Task: estimate the r2SCAN meta-GGA result for In3GaP3As (space group Cm).
Answer: theoretical bandgap 0.8 eV

Task: estimate the r2SCAN+D3(BJ) result for MgGaAsO (space group Pca21).
Answer: theoretical bandgap 1.4 eV

Task: estimate the HSE06 hybrid DFT result for the Fe1 La2 Ru1 Si4 (0 1 0) surface (space group Amm2) (8.4 Å film).
Answer: theoretical bandgap 0.0 eV

Task: estimate the r2SCAN+U result for Al4 Mg1 Ni1 O8 (space group R3m).
Answer: theoretical bandgap 4.2 eV

Q: What does r2SCAN meta-GGA give for N2 Te1 (space group Fd-3m) (on the lattice of WN2)?
A: The theoretical bandgap is 0.0 eV.

Task: estimate the r2SCAN meta-GGA result for In1 Nb2 Ni2 (space group P4/mbm).
Answer: theoretical bandgap 0.0 eV

Task: estimate the revM06 result for anatase TiO2 (space group I41/amd) (-1.5% uniaxial strain along [100], other dimensions held).
Answer: theoretical bandgap 5.9 eV
Measurements on unstrained TiO2 (anatase, I41/amd) find a band gap of 3.2 eV.

Task: estimate the r2SCAN meta-GGA result for As3 Si1 Zn2 (space group Imm2).
Answer: theoretical bandgap 0.0 eV

Q: What does rSCAN give for Ag1 Mo1 Nb2 Ru4 (space group P4/mmm) (-2% biaxial strain in the (001) plane)?
A: The theoretical bandgap is 0.0 eV.

Task: estimate the r2SCAN meta-GGA result for Zr6BAs2 (space group P-62m).
Answer: theoretical bandgap 0.0 eV

Task: estimate the HSE06 hybrid DFT result for Cs1 H2 Te1 (space group Cmcm).
Answer: theoretical bandgap 0.0 eV

Task: estimate the HSE12 result for Bi2 Hg1 In1 P2 (space group Pm) (on the lattice of InHgBi2As2).
Answer: theoretical bandgap 0.0 eV

Q: What does r2SCAN meta-GGA give for Ag2 Mg1 S4 Sn1 (space group I-42m) (no spin)?
A: The theoretical bandgap is 1.0 eV.

Task: estimate the WC result for YScCu2O4 (space group P-3m1).
Answer: theoretical bandgap 2.5 eV

Task: estimate the GW (G0W0@r2SCAN) result for a sheet of ScSeCl (space group Pmmn) (2 layers).
Answer: theoretical bandgap 3.2 eV

Task: estimate the GW (G0W0@r2SCAN) result for Mg1 Pb3 Se4 (space group P-43m).
Answer: theoretical bandgap 1.5 eV